Computed values

Formula & Space group & Case & Functional & Remark & Result \\
\hline
rock-salt InSb & Fm-3m & - & r2SCAN+D3(BJ) & - & DOS near E$_F$ (about ±0.2 eV) 0.604 states/eV per atom; mean carrier speed at the Fermi energy 9.870 10⁵ m/s \\
L12 AuCu3 & Pm-3m & - & r2SCAN meta-GGA & - & DOS near E$_F$ (about ±0.2 eV) 0.257 states/eV per atom; mean carrier speed at the Fermi energy 9.003 10⁵ m/s \\
orthorhombic HfN$_4$Ta$_2$Zr & Pmm2, No. 25 & - & vdW-DF3-opt2 & - & DOS near E$_F$ (about ±0.2 eV) 0.307 states/eV per atom \\
tetragonal Fe$_2$RhV & I4/mmm, No. 139 & - & GGA-PBEsol & doubtful & DOS near E$_F$ (about ±0.2 eV) 1.216 states/eV per atom; mean carrier speed at the Fermi energy 2.739 10⁵ m/s; spin polarization ratio near the Fermi energy -11.03 %; shear modulus (VRH average) 112.9 GPa; Young's modulus (Voigt–Reuss–Hill average) 283.4 GPa; C$_{11}$ 306.1 GPa \\
orthorhombic OSc$_2$Zr(100) slab & Cmmm, No. 65 & 9.5 Å thin film & MVS & - & DOS near E$_F$ (about ±0.2 eV) 0.848 states/eV per atom \\
rhombohedral MoPd$_4$ & R$\bar{3}$m, No. 166 & (0001) plane strained biaxially by +1.5%, remaining dimensions unchanged & GGA-PBEsol & - & DOS near E$_F$ (about ±0.2 eV) 1.314 states/eV per atom; E(ε) − E(0) 10.51 meV per atom; mean in-plane normal stress in the tension-positive convention 7.192 GPa \\
tetragonal BaNiP$_2$V & I$\bar{4}$m2, No. 119 & (110) plane strained biaxially by +1.6%, remaining dimensions unchanged & GGA-PBEsol & - & DOS near E$_F$ (about ±0.2 eV) 0.440 states/eV per atom; spin polarization ratio near the Fermi energy 52.17 %; max. atomic spin moment m$_s$ 0.897 Bohr magnetons; E(ε) − E(0) 5.486 meV per atom; mean in-plane normal stress in the tension-positive convention 2.841 GPa \\
rhombohedral In$_2$Ni$_3$Te$_2$ & R$\bar{3}$m, No. 166 & - & vdW-DF3-opt1 & - & DOS near E$_F$ (about ±0.2 eV) 0.529 states/eV per atom \\
rhombohedral ordered Sn$_{0.4}$Si$_{0.2}$Ge$_{0.4}$ & R3m, No. 160 & at 6 GPa & GGA-PBEsol & - & DOS near E$_F$ (about ±0.2 eV) 0.127 states/eV per atom \\
Lu2AuCuGe2 & P3m1 & on the lattice of Y2AuCuGe2 & GGA-PBEsol & - & DOS near E$_F$ (about ±0.2 eV) 0.186 states/eV per atom; ħω_p (directional average) 1.855 eV; in-plane Drude plasma frequency 2.106 eV; orientationally averaged ρλ figure of merit 67.06 10⁻¹⁶ Ω m²; bulk resistivity × MFP, basal plane 54.44 10⁻¹⁶ Ω m² \\
rhombohedral Al$_2$In$_3$N$_3$Sb$_2$ & R3m, No. 160 & - & DFT-LDA & - & DOS near E$_F$ (about ±0.2 eV) 0.190 states/eV per atom \\
orthorhombic B$_2$NbNi(001) slab & Pnma, No. 62 & 4.1 Å thin film & r2SCAN meta-GGA & - & DOS near E$_F$ (about ±0.2 eV) 0.578 states/eV per atom \\
Sn3SiGe4 & Cm & at 1.5 GPa & SCAN & - & DOS near E$_F$ (about ±0.2 eV) 0.085 states/eV per atom \\
tetragonal Sb$_3$SiV$_2$ & P$\bar{4}$m2, No. 115 & cell parameters taken from Ti$_2$SiSb$_3$ & AM05 & - & DOS near E$_F$ (about ±0.2 eV) 0.700 states/eV per atom \\
hexagonal Ga$_2$Hf$_6$Ni & P$\bar{6}$2m, No. 189 & uniaxial strain ∥ [0001]: -1% & DFT-LDA & - & DOS near E$_F$ (about ±0.2 eV) 1.055 states/eV per atom \\
cubic OSc$_3$Ti & Pm$\bar{3}$m, No. 221 & cell parameters taken from Sc$_3$SnO & r2SCAN meta-GGA & - & DOS near E$_F$ (about ±0.2 eV) 0.820 states/eV per atom; spin polarization ratio near the Fermi energy -39.59 % \\
monoclinic Se$_6$TaTi$_2$ & C2/m, No. 12 & cell parameters taken from TaSn$_2$Se$_6$ & GGA-PBEsol & - & DOS near E$_F$ (about ±0.2 eV) 0.687 states/eV per atom; spin polarization ratio near the Fermi energy 43.40 %; max. atomic spin moment m$_s$ 0.337 Bohr magnetons \\
Zr2Fe3Si & P63/mmc & (10-10) surface, 4.3 Å film & r2SCAN meta-GGA & - & DOS near E$_F$ (about ±0.2 eV) 0.982 states/eV per atom; spin polarization ratio near the Fermi energy -22.88 %; max. atomic spin moment m$_s$ 2.753 Bohr magnetons \\
In2Si & I4/mcm & on the lattice of In2Al & optB88-vdW & - & DOS near E$_F$ (about ±0.2 eV) 0.420 states/eV per atom \\
hexagonal Au$_2$Ga$_2$In & P6$_3$/mmc, No. 194 & uniaxial strain ∥ [0001]: +3% & r2SCAN meta-GGA & - & DOS near E$_F$ (about ±0.2 eV) 0.303 states/eV per atom; uniaxial normal stress (compression negative) 3.649 GPa \\
Cr2B3 & Cmcm & +1.2% shear strain between [100] and [001] & GGA-PBEsol & - & DOS near E$_F$ (about ±0.2 eV) 0.632 states/eV per atom; E(ε) − E(0) 0.825 meV per atom; τ 2.875 GPa \\
tetragonal Cu$_4$NiPt$_2$Rh & I4/mmm, No. 139 & (001) biaxial strain, ε = -0.5% & PBEsol+SOC & - & DOS near E$_F$ (about ±0.2 eV) 1.346 states/eV per atom \\
Y3ScIn4 & P4/mmm & (110) surface, 12.9 Å film & GGA-PBEsol & - & DOS near E$_F$ (about ±0.2 eV) 0.786 states/eV per atom \\
tetragonal Pd$_2$PtSn & P4/mmm, No. 123 & (001) plane strained biaxially by -4.5%, remaining dimensions unchanged & MS-B86bl & doubtful: the average over energy may be far from the value at the Fermi level itself, and can even change the other way & DOS near E$_F$ (about ±0.2 eV) 0.280 states/eV per atom \\